Simulation summary

tetragonal GaAlP2 [I-42d], carriers: holes; PBEsol, with the gap widened to HSE06's; ion-clamped dielectric constant (E_g increased to the HSE06 value) 8.2; static dielectric constant ε_0 with a scissor correction to the HSE06 gap 10.4
hexagonal RbSnP [P6_3mc]; PBEsol, with the gap widened to HSE06's; ion-clamped dielectric constant (E_g increased to the HSE06 value) 8.1; static dielectric constant ε_0 with a scissor correction to the HSE06 gap 11.1